Calculated properties

* triclinic C$_{24}$H$_{16}$F$_4$N$_2$O$_4$ (P$\bar{1}$): r²SCAN+rVV10 computed smallest direct gap 3.25 eV
* monoclinic V$_2$MoTe$_6$ (C2/m), uniaxial strain ε = -0.75% along [100]: r²SCAN+D3(BJ) cell length a 17.04 Å, unit cell dimension b 3.552 Å, c-axis lattice parameter 8.001 Å, theoretical density 7.124 g/cm^3, nearest-neighbor distance averaged over all atoms 2.621 Å, shortest bond length from Te to its first coordination sphere 2.541 Å
* cubic MnCuAuZn (F$\bar{4}$3m): r²SCAN Mn-site μ$_{spin}$ magnitude (incl. SOC) 4.00 μB, total spin magnetic moment with spin-orbit coupling 4.02 μB per formula unit
* triclinic Fr$_3$Pu$_2$Cl$_8$ (P$\bar{1}$): r²SCAN+rVV10 ΔE to next VB (same spin) 0.39 eV
* chalcopyrite silver gallium sulfide (I$\bar{4}$2d), gallium self-interstitial ($\mathrm{Ga_{i}}$): HSE06 (3+/1+) defect level above the top of the valence band 0.58 eV, (3+/1+) defect level below the bottom of the conduction band 1.67 eV
* HZO (HfZrO$_4$) (Pc), hydrogen interstitial neighboring magnesium incorporated on the hafnium sublattice ($\mathrm{H_{i}}$–$\mathrm{Mg_{Hf}}$), alloy in an ordered configuration: r²SCAN (remark: the host may rearrange around Mg_Hf–H_i(+1)) (1+/1−) defect level above the top of the valence band 0.22 eV
* triclinic C$_{16}$H$_{18}$Cl$_2$O$_2$Sn (P$\bar{1}$): r²SCAN+rVV10 average QTAIM atomic volume of Sn 15.1 Å3, average QTAIM atomic volume of H 6.7 Å3, average QTAIM atomic volume of C 10.6 Å3, average QTAIM atomic volume of O 12.6 Å3, average QTAIM atomic volume of Cl 34.7 Å3
* hexagonal Sc$_3$Rh$_2$IrSn$_3$ (P$\bar{6}$2m): r²SCAN elastic constant C$_{11}$ 211 GPa, elastic constant C$_{12}$ 120 GPa, elastic constant C$_{13}$ 110 GPa, elastic constant C$_{33}$ 128 GPa, elastic constant C$_{44}$ 58.4 GPa
* monoclinic Lu$_3$ZrN$_4$ (C2/m): r²SCAN transport spin polarization (negative if minority spins dominate) 0.00 %, smallest principal plasma frequency 3.74 eV, maximum plasma frequency over all directions 4.72 eV, resistivity–mean free path product 20.8 10⁻¹⁶ Ω m², minimum ρλ over the transport axes 18.1 10⁻¹⁶ Ω m², resistivity scaling figure of merit ρ$_0$ × λ (worst axis) 28.7 10⁻¹⁶ Ω m²
* AgF2H (R-3m), +2% biaxial strain in the (0001) plane: PBEsol energy relative to the unstrained structure 0.402 meV per atom, mean in-plane normal stress in the tension-positive convention 0.479 GPa
* Cu2B2STeSe2 (C2): WC directional harmonic mean hole mass ⟨1/m$_h$*⟩⁻¹ 0.260 m_e
* ZnTeO4 (Pnc2): r²SCAN elastic constant C$_{44}$ 134 GPa, elastic constant C$_{55}$ 48.8 GPa, elastic constant C$_{66}$ 75.6 GPa
* tetragonal Ba$_2$Au$_2$In (P4/mbm): r²SCAN real part of the relative permittivity at 633 nm -1.1, optical dielectric constant (imaginary part, 633 nm) 9.2
* triclinic Li$_2$Mn$_3$Si$_2$O$_8$ (P1): r²SCAN+U shear elastic modulus 29 GPa, Young's modulus 77 GPa
* orthorhombic BaSnS$_3$ (Pnma), antisite tin on the sulfur sublattice (SnS), Wyck. 4c, x/a = 0.47, y/b = 0.25, z/c = 0.1: DD-RSH-CAM (remark: further charges may be stable) (1−/2−) defect level above the top of the valence band 1.83 eV, (1−/2−) defect level below the bottom of the conduction band 0.20 eV
* orthorhombic EuAu$_2$ (Imma): r²SCAN magnetic polarization J 1.16 T, spin polarization at E$_F$ 37 %
* orthorhombic TaNbW (Fmm2): r²SCAN real part of the relative permittivity at 633 nm -1.6, optical dielectric constant (imaginary part, 633 nm) 21
* rhombohedral KMg$_4$As$_3$ (R$\bar{3}$m): PET-MAD-S 1.6 (machine-learned potential) arithmetic mean of the Voigt and Reuss shear moduli 26.00 GPa, Young's modulus (Voigt–Reuss–Hill average) 62.37 GPa, elastic stiffness c11 88.63 GPa, elastic stiffness c12 29.64 GPa, elastic stiffness c13 13.79 GPa, elastic stiffness c33 43.90 GPa
* B2 ScRh (Pm-3m), (211) surface: r²SCAN surface energy per unit area 1.97 J/m²
* Pt2Mo-type MoNi$_2$: r²SCAN S-wave velocity of the polycrystalline material 3.193 km/s, Debye temperature (elastic) 464.9 K
* tetragonal CaLaRh$_2$ (P4/mmm): r²SCAN volume-specific absorption cross-section σ$_{abs}$/V of a small sphere in H₂O (400–700 nm) 20 μm²/μm³, volume-specific absorption cross-section σ$_{abs}$/V of a small sphere in H₂O (700–1350 nm) 5.8 μm²/μm³
* TiO2-II (Pbcn), at 600 K: r²SCAN frequency ω at which the normalized cumulative κ$_L$ reaches 50% 105 cm-1, frequency ω at which the normalized cumulative κ$_L$ reaches 90% 355 cm-1
* SrMg3Ag9 (C2/m): r²SCAN interband imaginary permittivity ε″ at 0.5 eV 105, interband imaginary permittivity ε″ at 0.75 eV 74, interband imaginary permittivity ε″ at 1 eV 45, interband imaginary permittivity ε″ at 1.25 eV 30, interband imaginary permittivity ε″ at 1.5 eV 18, interband imaginary permittivity ε″ at 2 eV 6.9
* rhombohedral AgCrTe$_2$ (R3m): r²SCAN+rVV10 B/G ratio 2.92, longitudinal sound velocity 3.59 km/s, v$_t$ 1.74 km/s, average sound speed v$_{avg}$ 1.96 km/s, Debye temperature θ$_D$ 197 K, minimum lattice thermal conductivity κ$_{min}$ 0.45 W/m·K